Calculated properties

formula; symmetry; functional; result
trigonal Ti2TaMo3; No. 156; r2SCAN+D3(BJ)+SOC; cell volume V (6 atoms) 95.59 Å³
AgCdAlTe3; I-42d; r2SCAN+rVV10; cell volume V (Z = 8) 1518 Å³